Mn2NpSi2 in P4/mmm / r2SCAN (remark: doubtful) / unit cell volume (Z = 2): 160.7 Å³ / volume per atom: 16.07 Å³
rutile GeO2 / PET-OMat-S (machine-learned potential) / unit-cell volume (6 atoms): 58.56 Å³ / volume per atom: 9.759 Å³